{"compound": "Ca7Sn3O2", "space_group": "Cmmm", "system": "(010) surface", "method": "DFT-r2SCAN", "remark": "on (010), N next to Ca and Sn, H to Sn", "r2SCAN dissociative adsorption energy of NH₃ (adjacent fragments) [eV]": -0.51}